Formula & Symmetry & Method & Result \\
\hline
thortveitite-type scandium digermanate & C2/m, monoclinic & rigid-ion Morse (force field) & conventional cell volume 276.9 Å³; number of atoms in the cell 22 \\
Au4InBi & R3 & PET-MAD-S 1.6 (machine-learned potential) & conventional cell volume (hexagonal axes, Z = 3) 376.4 Å³ \\
Pd5AuSb & P4/mmm, tetragonal & DFT-PBEsol & conventional cell volume 116.4 Å³; number of atoms in the cell 7 \\
Ba2OTe & P4/nmm & DFT (LDA) & conventional cell volume 242.7 Å³; number of atoms in the cell 8 \\
W3Te & Pm-3n, cubic & DFT (LDA) & conventional cell volume (Z = 2) 132.5 Å³; volume per atom 16.56 Å³ \\
NaBTiO4 & I-4, tetragonal & PET-OMat-S (machine-learned potential) & conventional cell volume (14 atoms) 183.0 Å³; volume per atom 13.07 Å³ \\
RhPt2Ge4 & C2/m, monoclinic & DFT-r2SCAN & conventional cell volume (14 atoms) 235.6 Å³ \\
K2MoO2S2 (potassium dioxodithiomolybdate) & C2/c, monoclinic & DFT-HSE06 & conventional cell volume (28 atoms) 685.2 Å³ \\
Cu2InAlSe2S2 & P1 & DFT-PBEsol & conventional cell volume 167.3 Å³; number of atoms in the cell 8 \\
Cu & Fm-3m & PET-OMAD-S (machine-learned potential) & conventional cell volume 45.27 Å³; number of atoms in the cell 4; volume per atom 11.32 Å³ \\
Cr10In2SnGe3 & Fmm2 & DFT-PBE & conventional cell volume 970.9 Å³; number of formula units Z 4; volume per atom 15.17 Å³ \\
ordered Zr0.25Ti0.75O2 & Cmmm, orthorhombic & r2SCAN+D3(BJ)-ATM & conventional cell volume 262.6 Å³; number of atoms in the cell 24; volume per atom 10.94 Å³ \\
RbKBi2F8 & C2/m & PET-MAD-S 1.6 (machine-learned potential) & conventional cell volume 425.2 Å³; number of formula units Z 2 \\
Y3Zn2Ga & P-3m1, trigonal & SevenNet-0 (machine-learned potential) & conventional cell volume (Z = 1) 137.8 Å³ \\
NaGaGeO4 & I-4, tetragonal & PBEsol+D3 & conventional cell volume (14 atoms) 198.2 Å³; volume per atom 14.16 Å³ \\
IrRe3 & Pm-3m, cubic & MS2 & conventional cell volume (4 atoms) 57.09 Å³; volume per atom 14.27 Å³ \\